DFT results

NaInO2 [R-3m, no. 166]; AM05; cell volume (hexagonal axes, 12 atoms): 150.5 Å³